First-principles data

ScMg2Zr (space group P4mm, #99) by DFT (r2SCAN) → L* value 83, CIELAB red-green coordinate a* -1, colour coordinate b* 1, C* 2
Sc3NiIr2Sn3 (space group P-62m, #189) by DFT (r2SCAN) → L* value 74, CIELAB red-green coordinate a* 3, colour coordinate b* 0.00, C* 3
PrRhSi2 (space group Cmcm, #63) by DFT (r2SCAN) → L* value 73, CIELAB red-green coordinate a* -3, colour coordinate b* 5, C* 5
HfNbNi2Si4 (space group P4mm, #99) by DFT (r2SCAN) → L* value 77, CIELAB red-green coordinate a* 0.00, colour coordinate b* 3, C* 3
Hf2NiAu3Al2 (space group P3m1, #156) by DFT (r2SCAN) → L* value 73, CIELAB red-green coordinate a* -2, colour coordinate b* -1, C* 2
Y8SnBi3Te4 (space group R-3m, #166) by r2SCAN+rVV10 → L* value 66, CIELAB red-green coordinate a* -2, colour coordinate b* 0.00, C* 2
CoGaAl (space group Pnma, #62) by DFT (r2SCAN) → L* value 70, CIELAB red-green coordinate a* 7, colour coordinate b* 7, C* 10
Ba4AgAu (space group P4/mmm) by DFT (r2SCAN) → L* value 71, CIELAB red-green coordinate a* 3, colour coordinate b* 39, C* 39